Ca2AgGe2Si (Fmmm, orthorhombic) by r²SCAN => Fermi-level DOS projected onto Ca 3d orbitals (per eV per Ca atom) 0.17, Fermi-level DOS projected onto Ag 4d orbitals (per eV per Ag atom) 0.019, Fermi-level DOS projected onto Ge 4s orbitals (per eV per Ge atom) 0.009, Fermi-level DOS projected onto Ge 4p orbitals (per eV per Ge atom) 0.15, Fermi-level DOS projected onto Si 3p orbitals (per eV per Si atom) 0.12
Y3Mo2N6 (I4/mmm) by r²SCAN => Fermi-level DOS projected onto Y 4d orbitals (per eV per Y atom) 0.22, Fermi-level DOS projected onto Mo 4d orbitals (per eV per Mo atom) 0.90, Fermi-level DOS projected onto N 2p orbitals (per eV per N atom) 0.17